Computed values

formula, space group, system, method, remark, result
Bi2O6Se, Ccce, "H_i center, μi fixed by the host's decomposition phases", r²SCAN with HSE06 band edges, -, E_form at the VBM (q = +1) -1.00 eV; E_form at the VBM (q = -1) 3.63 eV
Ge3NaP3, Pmc21, calculated at 600 K, r²SCAN, -, phonon frequency at which cumulative κ_lat reaches 50% of the total 59 cm-1; phonon frequency at which cumulative κ_lat reaches 90% of the total 133 cm-1
As2Bi3La6Sb, C2/m, -, r²SCAN+rVV10, -, elastic stiffness C44 59.8 GPa; elastic stiffness C55 28.9 GPa; elastic stiffness C66 25.3 GPa; elastic stiffness C15 15.9 GPa; elastic stiffness C25 -8.6 GPa; elastic stiffness C35 -7.6 GPa
AlGePtY, Cmcm, -, vdW-DF3-opt2, -, DOS near EF (about ±0.2 eV) 0.499 states/eV per atom
Al4Co5Zn, P4/mmm, -, r²SCAN, -, worst-axis ρ0λ 31.3 ×10⁻¹⁶ Ω m²
CeSe3Tb, Pnma, -, HSE, 4f levels left out, computed VBM–CBM gap 1.1 eV
O6Sr4Ti, I4/mmm, -, r²SCAN, -, computed VBM–CBM gap 2.5 eV
titanium monosilicide, Cmmm, "Vac_Si^× center, 32-atom host supercell", r²SCAN+rVV10, -, DOS near EF (about ±0.4 eV) 0.601 states/eV per atom
GaNb5Ru6, C2/m, -, r²SCAN, -, unscreened Drude plasma frequency ħω_p 3.61 eV; smallest principal Drude plasma energy ħω_p 2.63 eV; lowest plasmon frequency 22.78 eV; solar absorptance αs (opaque) 40 %; daylight transmission at 10 nm thickness 13 %; hyperbolic spectral bandwidth Δ(ħω) 0.00 eV
InNdRh, P-62m, -, r²SCAN, -, reflectance trough wavelength 670 nm; reflectivity at the dip wavelength 47 %
CaSbAsO6, P312, -, GGA-PBEsol, -, formation energy per atom -1.9 eV per atom
CuH12N2O6Sn, P-1, -, r²SCAN+U+rVV10, -, energy above the convex hull 12 meV atom⁻¹; theoretical density 3.19 g/cm3; energy of formation including the spin-orbit interaction -0.942 eV per atom
Hf3Te, I-4, -, GGA-PBEsol, -, DOS near EF (about ±0.4 eV) 0.675 states/eV per atom; arithmetic mean of the Voigt and Reuss shear moduli 44.33 GPa; aggregate Young's modulus Y (VRH) 118.8 GPa; elastic stiffness constant C11 177.8 GPa; elastic stiffness constant C12 115.0 GPa; elastic stiffness constant C13 79.45 GPa
AgBr4Fr2, I4/mmm, -, r²SCAN+rVV10, -, hyperbolic spectral bandwidth Δ(ħω) 0.59 eV; average interband dielectric loss factor ε″ over the 800–2500 nm band 3.1
Au3Ba2In6, P-62m, -, r²SCAN, -, shortest Au–In distance 2.77 angstrom; shortest Ba–Au distance 3.59 angstrom
Ti2B, R-3m, -, PET-OMat-S (machine-learned potential), -, formation energy per atom -0.3 eV per atom
Pd4Pt3Cu2, C2/m, -, r²SCAN, -, reflectance at a wavelength of 450 nm 66 %; reflectance at a wavelength of 550 nm 71 %; reflectance at a wavelength of 633 nm 74 %; reflectance at a wavelength of 650 nm 74 %
Ca2Cu2Ge2Sr, R-3m, -, r²SCAN, -, elastic stiffness C11 108 GPa; elastic stiffness C12 23.8 GPa; elastic stiffness C13 27.3 GPa; elastic stiffness C33 37.4 GPa; elastic stiffness C44 28.7 GPa; elastic stiffness C14 3.0 GPa
C14N2H6TeSe, P1, -, PBEsol+D3(BJ), doubtful, directionally averaged hole effective mass (harmonic mean) 0.572 m0
chromous oxide, Cccm, calculated at 600 K, r²SCAN+U, -, κL along a in a single 100 nm grain 14 W/mK; grain-interior phonon thermal conductivity parallel to b at 100 nm grain size 14 W/mK; κL ∥ c (within one 100 nm grain) 12 W/mK
Al3Fe5Mn, Fmm2, -, GGA-PBEsol, doubtful, average bond length from Fe to its 8 closest atoms 2.434 angstrom
Cs3FHI, P21/m, -, r²SCAN+rVV10 shifted to the HSE06 gap, -, optical absorption edge at 1 μm⁻¹ (direct transitions only) 4.21 eV; computed absorption edge offset above Eg 0.10 eV; optical absorption edge at 10 μm⁻¹ (direct transitions only) 4.48 eV; direct absorption coefficient at 589 nm 0.00 per μm; limiting efficiency of a 0.5-micrometre-thick solar cell based on the direct absorption spectrum 0.0 %
Cu6InZn, Pmm2, -, r²SCAN, -, hyperbolic spectral bandwidth Δ(ħω) 0.00 eV; average interband dielectric loss factor ε″ over the 800–2500 nm band 20
GeSc5Te4, I4/m, -, "the Boltzmann equation for a metal (on r²SCAN's electron-phonon coupling, with PBEsol's spin-orbit correction)", -, "electron MFP at 300 K (r²SCAN, incl. SOC correction if any) 4.8 nm; electron-phonon resistivity ρe-ph at T = 300 K 43.13 μΩ·cm; 300 K resistivity of 8-nm-wide square nanowires from r2SCAN, corrected for spin-orbit interaction where applicable 43.4 μΩ·cm; Drude momentum relaxation time of electrons at 300 K in r2SCAN, with any spin-orbit coupling correction included 10.3 fs; maximum-to-minimum directional resistivity ratio from r2SCAN with any spin-orbit coupling correction 1.60; phonon-limited resistivity at 300 K along the most conductive direction (r2SCAN, with any spin-orbit correction) 32.40 μΩ·cm"